Simulation summary

Formula	Space group	Method	Result
Nb3IrPt2	P4/mmm	r2SCAN	interband ε2 (3 eV) 19; interband ε2 (5 eV) 14
Sr<sub>2</sub>ScO<sub>4</sub>	I4/mmm	r2SCAN	interband ε2 (0.5 eV) 8.5; interband ε2 (0.75 eV) 7.4; interband ε2 (1 eV) 5.6; interband ε2 (1.25 eV) 3.0; interband ε2 (1.5 eV) 1.4; interband ε2 (2 eV) 0.34
CaCoB<sub>4</sub>	Pbam	r2SCAN	interband ε2 (3 eV) 16; interband ε2 (5 eV) 6.3
TiRh<sub>4</sub>Ga<sub>3</sub>	P4/mmm	r2SCAN	interband ε2 (0.5 eV) 33; interband ε2 (0.75 eV) 17; interband ε2 (1 eV) 20; interband ε2 (1.25 eV) 16; interband ε2 (1.5 eV) 12; interband ε2 (2 eV) 18
Pd5Sn	C2/m	r2SCAN	interband ε2 (0.5 eV) 77; interband ε2 (0.75 eV) 60; interband ε2 (1 eV) 43; interband ε2 (1.25 eV) 34; interband ε2 (1.5 eV) 26; interband ε2 (2 eV) 18
Sr<sub>2</sub>Pd<sub>2</sub>Ag<sub>3</sub>	C2/m	r2SCAN	interband ε2 (0.5 eV) 57; interband ε2 (0.75 eV) 40; interband ε2 (1 eV) 24; interband ε2 (1.25 eV) 17; interband ε2 (1.5 eV) 12; interband ε2 (2 eV) 10
Sb<sub>4</sub>Te<sub>2</sub>Se	R-3m	r2SCAN+rVV10	interband ε2 (3 eV) 22; interband ε2 (5 eV) 3.6
Sc2AsS	R-3m	r2SCAN	interband ε2 (3 eV) 7.8; interband ε2 (5 eV) 7.6
SrMgCu<sub>2</sub>Ge<sub>2</sub>	P-3m1	r2SCAN	interband ε2 (0.5 eV) 41; interband ε2 (0.75 eV) 21; interband ε2 (1 eV) 14; interband ε2 (1.25 eV) 15; interband ε2 (1.5 eV) 11; interband ε2 (2 eV) 5.9
AuHfN	Pmmn	r2SCAN	interband ε2 (3 eV) 7.6; interband ε2 (5 eV) 7.9
InZrSe<sub>2</sub>	P-3m1	r2SCAN+rVV10	interband ε2 (0.5 eV) 16; interband ε2 (0.75 eV) 12; interband ε2 (1 eV) 9.9; interband ε2 (1.25 eV) 7.5; interband ε2 (1.5 eV) 7.8; interband ε2 (2 eV) 8.9
MgPtZn<sub>2</sub>	Fm-3m	r2SCAN	interband ε2 (3 eV) 11; interband ε2 (5 eV) 5.1
Ba<sub>2</sub>RhZn<sub>6</sub>	P-3m1	r2SCAN	interband ε2 (0.5 eV) 61; interband ε2 (0.75 eV) 40; interband ε2 (1 eV) 24; interband ε2 (1.25 eV) 19; interband ε2 (1.5 eV) 17; interband ε2 (2 eV) 13
La<sub>6</sub>As<sub>2</sub>PTe<sub>3</sub>	C2/m	r2SCAN+rVV10	interband ε2 (0.5 eV) 12; interband ε2 (0.75 eV) 11; interband ε2 (1 eV) 5.5; interband ε2 (1.25 eV) 2.3; interband ε2 (1.5 eV) 1.3; interband ε2 (2 eV) 1.6
HfIrPtZn	F-43m	r2SCAN	interband ε2 (3 eV) 12; interband ε2 (5 eV) 12
YCu2AlSi	I4mm	r2SCAN	interband ε2 (3 eV) 13; interband ε2 (5 eV) 8.6
Sc3NiIr	Pmmn	r2SCAN	interband ε2 (3 eV) 13; interband ε2 (5 eV) 8.9
Zr<sub>2</sub>Au	C2/m	r2SCAN	interband ε2 (0.5 eV) 62; interband ε2 (0.75 eV) 50; interband ε2 (1 eV) 38; interband ε2 (1.25 eV) 36; interband ε2 (1.5 eV) 31; interband ε2 (2 eV) 25
SrAu<sub>3</sub>In<sub>3</sub>	Pmmn	r2SCAN	interband ε2 (0.5 eV) 74; interband ε2 (0.75 eV) 55; interband ε2 (1 eV) 55; interband ε2 (1.25 eV) 39; interband ε2 (1.5 eV) 26; interband ε2 (2 eV) 13
CaIrSn<sub>2</sub>	Cmcm	r2SCAN	interband ε2 (0.5 eV) 43; interband ε2 (0.75 eV) 26; interband ε2 (1 eV) 15; interband ε2 (1.25 eV) 18; interband ε2 (1.5 eV) 19; interband ε2 (2 eV) 15
HfTiSbAs	P-6m2	r2SCAN	interband ε2 (0.5 eV) 54; interband ε2 (0.75 eV) 40; interband ε2 (1 eV) 32; interband ε2 (1.25 eV) 26; interband ε2 (1.5 eV) 20; interband ε2 (2 eV) 18
Fe<sub>5</sub>Pd	Cmmm	r2SCAN	interband ε2 (0.5 eV) 37; interband ε2 (0.75 eV) 28; interband ε2 (1 eV) 27; interband ε2 (1.25 eV) 23; interband ε2 (1.5 eV) 20; interband ε2 (2 eV) 15
Hf<sub>3</sub>Ni	Cmcm	r2SCAN	interband ε2 (0.5 eV) 67; interband ε2 (0.75 eV) 57; interband ε2 (1 eV) 43; interband ε2 (1.25 eV) 34; interband ε2 (1.5 eV) 30; interband ε2 (2 eV) 19
La<sub>4</sub>Ni<sub>3</sub>Sb<sub>8</sub>	I-42m	r2SCAN+rVV10	interband ε2 (3 eV) 10; interband ε2 (5 eV) 9.3